The (110) face of CuPd₃Sc₄ [P4/mmm] (CuPd3Sc4-terminated, with CuPd3Sc4 beneath) was studied in r²SCAN, where its azimuthally averaged tensile surface stress equals 1.4 N/m.